DFT results

| Crystal | Space group | Functional | Result |
|---|---|---|---|
| NbPtGe | Pnma | PBEsol | unit-cell volume (12 atoms) 188.8 Å³ |
| LaPdBi | F-43m | HSE06 | unit cell volume (Z = 4) 329.5 Å³ |
| Cu₃ZnS₄ | P3m1 | LDA | cell volume (8 atoms) 135.2 Å³ |
| ordered NbBr₁.₅Cl₂.₅ | P1 | PBE+D3(BJ) | cell volume V (10 atoms) 262.5 Å³; volume per atom 26.25 Å³ |
| cubic PbVO₃ | - | PET-OMat-S (machine-learned potential) | volume of the conventional unit cell 61.22 Å³; number of formula units Z 1 |
| MgMnO₂(OH)₂ | Fdd2 | r²SCAN | unit cell volume (Z = 8) 492.8 Å³ |
| GaTeCl | Pnnm | r2SCAN+D4 | unit cell volume (Z = 4) 348.5 Å³; volume per atom 29.04 Å³ |
| UCoGa5 | P4/mmm | PBEsol | cell volume V (7 atoms) 115.1 Å³ |
| Sc3InS6 | C2/c | r²SCAN | unit-cell volume (40 atoms) 870.8 Å³; volume per atom 21.77 Å³ |
| MoGeSi | P4/nmm | PBEsol | unit cell volume 84.33 Å³; number of atoms in the cell 6 |
| NiFe₂Co | P6̄m2 | MEAM (force field) | unit-cell volume (4 atoms) 45.74 Å³ |
| Ca₂AuIn | P4/mmm | r²SCAN | volume of the conventional unit cell (Z = 1) 103.5 Å³ |
| InBaH₃ | Pm3̄m | vdW-DF-cx | volume of the conventional unit cell (5 atoms) 78.85 Å³ |
| La₈GeTe₄S₃ | R3̄m | r2SCAN+rVV10 | volume of the conventional unit cell (hexagonal axes) 1444 Å³; number of atoms in the cell 48; volume per atom 30.08 Å³ |
| PtPd₂Au | C2/m | r²SCAN | volume of the conventional unit cell (8 atoms) 124.8 Å³ |
| SrBiO₂Br | I4mm | optB86b-vdW | unit-cell volume 208.8 Å³; number of formula units Z 2; volume per atom 20.88 Å³ |